Simulation summary

Calculations on N on the O site in O1-NiO₂ in #164 with r2SCAN+rVV10 with HSE06 band edges yield a zero-phonon line for hole capture in charge state -1 of 1.66 eV, a structural relaxation energy after a defect of charge -1 captures a hole of 0.16 eV, a ⟨ħω⟩ (h⁺ capture, initial q = -1) of 62 meV, a lower limit of the Huang-Rhys parameter for hole capture at q = -1 of 2.6, a classical barrier for nonradiative hole capture in charge state -1 of 3.40 eV and a photoluminescence peak energy for radiative recombination of a valence-band hole with the defect in charge state -1 of 1.49 eV. With DFT-r2SCAN, we obtain for gallium aluminum phosphide (GaAl₄P₅) in #44 a B0 of 90 GPa.